r²SCAN+U+rVV10 predicts that a (0001)-oriented surface of rhombohedral chromium(III) bromide (3 Br termination above 2 Cr) has a moment within spheres of topmost atoms (Cr) of 2.91 μB.
r2SCAN meta-GGA gives the (10-11) surface of Bi6IrO12 (R-3) (ending in half a plane of BiO over half a plane of O, half a plane of O, half a plane of BiO and BiO) a moment within spheres of topmost atoms (Ir) of 0.67 μB.
r2SCAN meta-GGA gives a (211)-oriented surface of cubic perovskite strontium chromite (half a plane of O termination above SrCrO) a moment within spheres of topmost atoms (Cr) of 0.67 μB.
r2SCAN meta-GGA predicts that a (110)-oriented surface of Heusler Co2MnSb (Co2MnSb termination above Co2MnSb) has a moment within spheres of topmost atoms (Co) of 1.47 μB and a moment within spheres of topmost atoms (Mn) of 3.78 μB.
r2SCAN meta-GGA predicts that a (111)-oriented surface of cubic copper thiochromite (Fd-3m) (half a plane of Cr termination above Cu) has a moment within spheres of topmost atoms (Cr) of 2.94 μB.
r²SCAN+U predicts that a (010)-oriented surface of cryolite-type sodium hexafluorovanadate(III) (F termination above F) has a moment within spheres of topmost atoms (V) of 1.49 μB.
r²SCAN+U predicts that a (100)-oriented surface of orthorhombic Ba2CoO4 (Pnma) (O (out of BaO) termination above Ba (out of BaO) and Ba) has a moment within spheres of topmost atoms (O) of 0.15 μB and a moment within spheres of topmost atoms (Co) of 2.11 μB.
r2SCAN meta-GGA gives a (112)-oriented surface of tetragonal U4Al7Si5 (I4/mmm) (U4Al7Si5 termination above U4Al7Si5) a moment within spheres of topmost atoms (U) of 2.31 μB.
r2SCAN meta-GGA gives the (100) surface of GaCrSnO6 (P42nm) (ending in 3 O over GaCrSn) a moment within spheres of topmost atoms (Cr) of 0.02 μB.
r2SCAN meta-GGA predicts that a (110)-oriented surface of tetragonal copper iron tin sulfide (P-42m) (half a plane of Cu termination above S) has a moment within spheres of topmost atoms (Fe) of 3.37 μB.
r2SCAN meta-GGA predicts that a (001)-oriented surface of tetragonal CeMnGe (P4/nmm) (Ce termination above Ge) has a moment within spheres of topmost atoms (Ce) of 1.14 μB and a moment within spheres of topmost atoms (Mn) of 3.71 μB.
r2SCAN meta-GGA predicts that a (11-3)-oriented surface of monoclinic La2CoIrO6 (P2_1/c) (O termination above 3 O) has a moment within spheres of topmost atoms (Co) of 2.46 μB and a moment within spheres of topmost atoms (Ir) of 0.54 μB.
r²SCAN+U predicts that a (001)-oriented surface of triclinic AlVO3 (P-1) (V termination above 3 O) has a moment within spheres of topmost atoms (V) of 1.30 μB.
r²SCAN+U predicts that a (11-20)-oriented surface of rhombohedral double perovskite lanthanum nickel manganite (O termination above O and O) has a moment within spheres of topmost atoms (Ni) of 1.62 μB and a moment within spheres of topmost atoms (Mn) of 2.61 μB.